At the r2SCAN level, SrRh<sub>6</sub>Sn<sub>6</sub> (space group Immm) shows a mean Bader charge (Sr) of 1.31 e, a mean Bader charge (Rh) of -0.63 e and a mean Bader charge (Sn) of 0.41 e.

According to r2SCAN, a neutral N vacancy in Ga<sub>4</sub>As<sub>3</sub>N (space group P-43m) (N-rich chemical potentials) has a unrelaxed formation energy of 2.41 eV.

According to r2SCAN, Ca<sub>3</sub>Al<sub>2</sub>Si<sub>2</sub> (space group Immm) has an interband ε2 (3 eV) of 12 and an interband ε2 (5 eV) of 5.8.

At the r²SCAN+rVV10 level, AlPoBr (space group P2<sub>1</sub>/c) shows an electrons per atom (filled shells, Al 3p) of 1.7, an electrons per atom (filled shells, Po 6p) of 4.2, a band centre from the valence band top (filled shells, Po 6p) of -1.73 eV, an electrons per atom (filled shells, Br 4p) of 5.4 and a band centre from the valence band top (filled shells, Br 4p) of -2.47 eV.